triclinic Co$_{5}$Li$_{7}$O$_{12}$ (P-1) | r2SCAN+U | Neel temperature: 11 K | mean field temperature: 27 K | Curie Weiss temperature: -22 K | magnon bandwidth: 15 meV | fastest magnon speed: 4.8 km/s